Simulation summary

formula; space group; theory; unit cell volume [Å³]; number of atoms in the cell; volume per atom [Å³]
hafnium zirconate; No. 7; SevenNet-l3i5 (machine-learned potential); 138.6; 12; 11.55
Pb2Sn2S2TeSe; Pm; PBEsol; 216.0; 8; 27.01